We ran r2SCAN+rVV10 on ordered W0.25Mo0.75Te0.5S1.5 in P-6m2 and found that its nearest neighbours (Mo–S) is 2.42 Å, its nearest neighbours (W–S) is 2.43 Å and its nearest neighbours (Mo–Te) is 2.68 Å.
When CsHoCdTe3 in Cmcm is calculated with r2SCAN+rVV10, the highest phonon frequency is 175 cm-1, the highest longitudinal phonon frequency at gamma is 175 cm-1, the mean phonon frequency is 89 cm-1, the Debye temperature of the mean phonon frequency is 171 K, the widest phonon gap is 0 cm-1 and the zero point energy is 16.6 meV/atom.